Compound, Space group, Case, Theory, Remark, Result
Ir-Zn-Zr-Al compound Ir6Zn3ZrAl2, "Immm, #71", under biaxial strain of -1.5% in the (100) plane, optB88-vdW, -, DOS near E_F (about ±0.4 eV) 0.236 states/eV per atom
platinum telluride (Pt33Te31), "R3m, #160", -, r²SCAN+rVV10, -, modulus of rigidity 28 GPa; Young's modulus (Y) 74 GPa
Y8As4S3, C2/m, -, DFT-r2SCAN, -, ρλ figure of merit along the worst transport axis 27.6 ×10⁻¹⁶ Ω m²
titanium indium nitride (TiIn4N5), "I-4m2, #119", -, DFT-PBEsol, -, theoretical band gap 0.00 eV
Na5AmO4, Immm, -, DFT-HSE06, -, theoretical band gap 1.35 eV
ScMg2Cu3, P4/mmm, -, DFT-r2SCAN, -, width of the energy range where the principal components of Re ε differ in sign 0.00 eV; mean imaginary part of the interband dielectric function from 800 to 2500 nm 34
potassium sodium uranium selenide (K2NaUSe4), "P2/m, #10", -, r²SCAN+rVV10, -, formation energy -1.46 eV atom⁻¹
Ba-Mg-Au-Zn compound BaMgAu2Zn, "I-4m2, #119", -, DFT-r2SCAN, -, stiffness matrix element C11 74.8 GPa; stiffness matrix element C12 43.3 GPa; stiffness matrix element C13 46.6 GPa; stiffness matrix element C33 68.4 GPa; stiffness matrix element C44 24.9 GPa; stiffness matrix element C66 15.8 GPa
magnesium lanthanum cobalt carbide (MgLa2CoC), "P4/mmm, #123", -, DFT-r2SCAN, -, DOS near E_F (about ±0.2 eV) 0.675 states/eV per atom
barium silver silicide (BaAgSi), "P63/mmc, #194", "(11-20)-oriented surface, 10.9 Å thick layer", DFT (LDA), -, theoretical band gap 0.00 eV
C8H8Cl2N4Pd, P-1, -, DFT-HSE06, -, theoretical minimum direct band gap 3.67 eV; theoretical energy gap including spin-orbit interaction 3.61 eV
B2SF4, "C2, #5", -, DFT-HSE06, -, theoretical minimum direct band gap 6.69 eV
manganese iron germanide (Mn2FeGe3), "Cmmm, #65", -, DFT-r2SCAN, -, largest atomic magnetic moment 2.44 μB; magnetic polarization J 0.81 T; Fermi-level spin polarization magnitude 6 %; energy change from FM to the most stable non-FM ordering 8 meV per magnetic atom
V-Rh-Co compound V4Rh4Co, "I4/mmm, #139", -, SG4, -, DOS near E_F (about ±0.4 eV) 1.077 states/eV per atom
C12H10Cl2HgN2O4, "P-1, #2", -, r²SCAN+rVV10, -, stiffness matrix element C24 -7.1 GPa; stiffness matrix element C25 2.9 GPa; stiffness matrix element C26 -5.9 GPa; stiffness matrix element C34 -9.2 GPa; stiffness matrix element C35 6.0 GPa; stiffness matrix element C36 -7.6 GPa
Zr-Rh compound ZrRh, "Pnma, #62", single aluminum impurity atom, DFT-r2SCAN, it replaces Zr; with a chemical potential of -0.84 eV for the replaced atom, solution enthalpy referenced to the pure solute element -0.42 eV